Calculated properties

Q: What does PBEsol+DMFT give for Ti$_{6}$C$_{3}$S$_{2}$ (space group C2/m) (biaxially strained by -2% in the (100) plane)?
A: The electronic heat capacity coefficient γ is 13.04 mJ/(mol K²).

Task: estimate the PBEsol+DMFT result for intermetallic PtNi (space group P2$_{1}$3).
Answer: electronic heat capacity coefficient γ 21.02 mJ/(mol K²)
Measurements on Pt0.5Ni0.5 (alloy, disordered fcc, Fm-3m) find a Sommerfeld coefficient of 12.81 mJ/(mol K²) (polycrystal, disordered, low-temperature specific heat).

Task: estimate the PBEsol+DMFT result for Ti2Zr2O (space group P4/mmm) (-1.6% biaxial strain in the (110) plane).
Answer: electronic heat capacity coefficient γ 17.280 mJ/(mol K²)

Task: estimate the PBEsol+DMFT result for the nickel silver copper oxide NiAg$_{2}$CuO$_{4}$ (space group P2/m) (biaxially strained by -1% in the (001) plane).
Answer: electronic heat capacity coefficient γ 15.336 mJ/(mol K²)